Computed values

With r2SCAN+rVV10 with HSE06 band edges, we obtain for a missing H atom in C16H17N3O4 (No. 2) (on the 2i (0.19, 0.44, 0.7) site) a unpaired electrons (charge +1) of 0.00, a unpaired electrons (charge 0) of 1 and a unpaired electrons (charge -1) of 0.00. Calculations on a missing O atom in schafarzikite-type MgSb2O4 (Wyckoff position 8h (0.13, 0.4, 0)) with r2SCAN with HSE06 band edges (remark: further charges may be stable) yield a unpaired electrons (charge +2) of 0.00, a unpaired electrons (charge +1) of 1 and a unpaired electrons (charge 0) of 0.00. Calculations on a Co substitutional on In in ordered In0.25Al0.75Sb (No. 215) with r2SCAN+rVV10 with HSE06 band edges yield a unpaired electrons (charge 0) of 2, a unpaired electrons (charge -1) of 3 and a unpaired electrons (charge -2) of 2. With r2SCAN with HSE06 band edges, we obtain for interstitial O in scheelite-type BaMoO4 (I41/a) a unpaired electrons (charge +3) of 1, a unpaired electrons (charge +2) of 0.00, a unpaired electrons (charge +1) of 1, a unpaired electrons (charge 0) of 0.00, a unpaired electrons (charge -1) of 1 and a unpaired electrons (charge -2) of 0.00.